Computed values

Cu2HfPdSc2Zn3 in Amm2
functional: DFT (PBEsol)
conventional cell volume: 286.5 Å³
number of formula units Z: 2
volume per atom: 15.92 Å³

BaY2TiN4 in Cmcm
functional: DFT (r2SCAN)
conventional cell volume: 510.4 Å³
number of atoms in the cell: 32

cubic NbO3Sr
functional: DFT (PBEsol)
conventional cell volume (Z = 1): 64.60 Å³

ZnCdAl4O8 in F-43m
functional: DFT (PBEsol)
conventional cell volume (56 atoms): 562.2 Å³

IrPt2 in I4/mmm
functional: DFT (r2SCAN)
conventional cell volume (Z = 2): 89.63 Å³

Cu4HfIr in F-43m
functional: SOGGA11
conventional cell volume: 337.1 Å³
number of atoms in the cell: 24

ReRu in R-3m
functional: PET-OMAD-S (machine-learned potential)
conventional cell volume (hexagonal axes, Z = 3): 84.09 Å³

AgF8Sn in C2
functional: DFT (r2SCAN)
conventional cell volume: 268.2 Å³
number of formula units Z: 2
volume per atom: 13.41 Å³

CaRhGeSi2 in I4mm
functional: LDA+SOC
conventional cell volume: 172.6 Å³
number of formula units Z: 2

wurtzite-kesterite Cu2S4SiZn
functional: r2SCAN+rVV10
conventional cell volume (16 atoms): 283.5 Å³

CuRbSc2Te4 in Cmcm
functional: DFT (PBE)
conventional cell volume: 958.4 Å³
number of atoms in the cell: 32
volume per atom: 29.95 Å³

ordered Ge2.5Si0.5N4 in R-3m
functional: DFT (PBE)
conventional cell volume (hexagonal axes, 42 atoms): 417.1 Å³
volume per atom: 9.931 Å³

KSe3Ta in P21/c
functional: DFT (r2SCAN)
conventional cell volume (Z = 4): 574.6 Å³
volume per atom: 28.73 Å³

C4Nb6TaW in P3m1
functional: hybrid DFT (HSE06)
conventional cell volume (Z = 1): 164.0 Å³

CuRb2Sb in Cmcm
functional: r2SCAN+rVV10
conventional cell volume (16 atoms): 563.5 Å³
volume per atom: 35.22 Å³

EuYRu4Al6 in P6/mmm
functional: MACE-MPA-0 (machine-learned potential)
conventional cell volume: 210.5 Å³
number of formula units Z: 1